| Compound | Symmetry | System | Functional | Result |
|---|---|---|---|---|
| Ge1 O4 Pd1 | #12 | for T = 600 K | r²SCAN+rVV10 | median v_g of heat-carrying phonons along the κ_max direction 4.0 km/s; median lifetime of phonons carrying heat along the best-conducting direction 7.9 ps |
| Cu1 Lu1 O3 | #62 | for T = 600 K | r2SCAN meta-GGA | median v_g of heat-carrying phonons along the κ_max direction 2.2 km/s; median lifetime of phonons carrying heat along the best-conducting direction 3.4 ps |
| Sb1 Sc1 Te3 | #62 | for T = 300 K | r²SCAN+rVV10 | median group speed of heat-carrying modes in the direction of poorest heat conduction 1.0 km/s; median τ of heat-carrying phonons along the direction of lowest κ 29 ps |
| alpha-SrTa2O6 | - | for T = 600 K | r2SCAN meta-GGA | median group speed of heat-carrying modes in the direction of poorest heat conduction 2.1 km/s; median τ of heat-carrying phonons along the direction of lowest κ 4.7 ps |